Calculated properties

According to WC, SnHfMg<sub>4</sub>O<sub>8</sub> in F-43m, no. 216 has a unit cell volume of 644.9 Å³ and a number of atoms in the cell of 56.